Crystal	Symmetry	System	Functional	Remark	Photon energy at α = 1 × 10⁴ cm⁻¹ [eV]
Sr19Sn5Te24	Pm	gap: HSE06, wavelength: 589, thickness: 500	r²SCAN+rVV10 with independent particles and HSE06's gap, where absorption reaches 1 per μm	-	1.53
alpha-GeTe	R3m	-	r²SCAN+rVV10 with independent particles and r²SCAN+rVV10's gap, where absorption reaches 1 per μm	by direct transitions alone, 0.24 eV above the indirect gap	0.75
Na6MgSe3S	P63mc	gap: HSE06, wavelength: 589, thickness: 500	r²SCAN+rVV10 with independent particles and HSE06's gap, where absorption reaches 1 per μm	-	3.26
β-Mg3As2	P-3m1	-	r²SCAN with independent particles and HSE06's gap, where absorption reaches 1 per μm	by direct transitions alone, 0.58 eV above the indirect gap	2.12
CaAs2O6	P-31m	-	r²SCAN with independent particles and HSE06's gap, where absorption reaches 1 per μm	by direct transitions alone, 0.31 eV above the indirect gap	6.03
BiSBr	Pnma	gap: own, wavelength: 589, thickness: 500	PBE+D3 with independent particles and PBE+D3's gap, where absorption reaches 1 per μm	-	1.97
KGeSiH	P3m1	-	r²SCAN with independent particles and r²SCAN's gap, where absorption reaches 1 per μm	by direct transitions alone, 0.14 eV above the indirect gap	1.42